Calculated properties

HfS2 on MoO3 by r²SCAN+rVV10 (remark: unreliable, as it has next to no gap) → adhesion energy 9.09 meV/Å^2, interface dipole Δ -0.166 eV
amorphous B0.6Al0.4O1.5 on monolayer WSe2 by dielectric-dependent PBE0 (remark: a learned potential made the glass; this method failed its lab check) → theoretical band-gap energy of the gate insulator 8.820 eV
Sr2AuGa3Al4 in P-4m2, #115 by r2SCAN → wavelength of the dip in R(λ) 720 nm, reflectance at the dip minimum 50 %
Zn2Al2Se3Te2 in P-3m1 by vdW-DF3-opt2 → lowest optical phonon frequency at Γ (imaginary shown as negative) -94.31 cm⁻¹
CoRh4Zn2Sn in P4/mmm by r2SCAN → unsigned on-site spin magnetic moment (Co, w/ SOC) 2.36 Bohr magnetons, unsigned on-site spin magnetic moment (Rh, w/ SOC) 0.30 Bohr magnetons, net spin magnetic moment including spin–orbit interaction 3.38 μB per formula unit
Ag3Sn in Imm2, #44 by r2SCAN → Ag 4d PDOS at EF (states/eV/Ag atom) 0.042, Sn 5s PDOS at EF (states/eV/Sn atom) 0.12, Sn 5p PDOS at EF (states/eV/Sn atom) 0.40
AgBiCr4O14 in I4 by r2SCAN (remark: signs depend on the cell's orientation) → Pockels coefficient r51 3.23 pm/V, Pockels coefficient r41 -1.91 pm/V, Pockels coefficient r33 -0.92 pm/V, Pockels coefficient r13 -0.85 pm/V
SrAg3Ni4O12 in Im-3, #204 by r²SCAN+U → Ag 4d orbital occupancy per atom 9.0, barycentre of the filled part of the Ag 4d band referenced to the Fermi energy -4.02 eV, Ni 3d orbital occupancy per atom 8.0, barycentre of the filled part of the Ni 3d band referenced to the Fermi energy -3.65 eV, O 2p orbital occupancy per atom 5.0, barycentre of the filled part of the O 2p band referenced to the Fermi energy -3.01 eV
Cd3In2Al in Cmmm, #65, biaxially strained by -3.6% in the (001) plane by r2SCAN → DOS within ~0.2 eV of EF 0.344 states/eV per atom, half-trace of the in-plane stress tensor (compression negative) -2.719 GPa
ordered GaP0.8Sb0.2 in I-4m2, #119 by PBEsol → bulk modulus K 76 GPa
Rb3K2TlF6 in C2/m, #12 by HSE06 → theoretical minimum vertical gap between the valence and conduction bands 5.45 eV, theoretical SOC-corrected band gap 5.16 eV, theoretical smallest direct gap including spin–orbit coupling (SOC) 5.16 eV
Sr2Au3Ga4Al in P-4m2, #115 by r2SCAN → stiffness matrix element C11 120 GPa, stiffness matrix element C12 36.3 GPa, stiffness matrix element C13 65.3 GPa, stiffness matrix element C33 112 GPa, stiffness matrix element C66 23.0 GPa
TlGaTeO6 in P-31c by r2SCAN → mean Bader basin volume V_Bader of Tl 15.6 Å3, mean Bader basin volume V_Bader of Ga 6.9 Å3, mean Bader basin volume V_Bader of Te 8.5 Å3, mean Bader basin volume V_Bader of O 12.9 Å3
CrMoO4 in I4_1md, #109 by r²SCAN+U → decomposition energy ΔEd (compound minus competing phases) -12 meV atom⁻¹
RbTi3NbO9 in Pmn2_1, #31 by HSE06 → theoretical electronic band gap 4.1 eV
Hf15PdSi16 in Cm, #8 by r2SCAN → volume per atom 17 Å³ per atom
Ti4IrPt in P4/mmm, #123 by HISS → lowest optical phonon frequency at Γ (imaginary shown as negative) 91.14 cm⁻¹
amorphous Ge36Sb28Te36 by r²SCAN+rVV10 (remark: a learned potential made the glass) → mass per unit volume 5.690 g cm⁻³, elastic modulus (E) 31.537 GPa, ⟨CN⟩ 3.097, average nearest-neighbor bond length 2.722 angstrom, formation energy per atom (E_form) 0.088 eV per atom
B2 iron monosilicide, biaxially strained by -1% in the (110) plane by HSE12s → lowest optical phonon frequency at Γ (imaginary shown as negative) 314.4 cm⁻¹
LaRuSbO in P4/nmm, #129 by r2SCAN → average Bader charge of La 2.00 e, average Bader charge of Ru -0.44 e, average Bader charge of Sb -0.20 e, average Bader charge of O -1.36 e
BaCr2(SeO3)4 in P-1, #2 by r²SCAN+U → largest sphere-integrated spin magnetic moment 2.43 Bohr magnetons
Nb2CoSi2 in Immm, #71 by r2SCAN → unscreened free-carrier plasma energy ħω_p 3.54 eV, minimum unscreened plasma energy over polarizations 2.96 eV, position of the lowest plasmon resonance 21.06 eV, solar absorptance αs (opaque) 46 %, daylight transmittance of a 10 nm film 22 %, bandwidth of hyperbolic dispersion 0.00 eV
PtTe2F in C2/m, at 300 K by r²SCAN+rVV10 → lattice contribution to the thermal conductivity parallel to a 1.2 W m-1 K-1, κL,b 9.9 W m-1 K-1, κ_lat (c axis) 2.7 W m-1 K-1
Ti6N2O in P-31m, #162, (10-10) face, 4.5 Å thick by HISS → theoretical electronic band gap 0.0 eV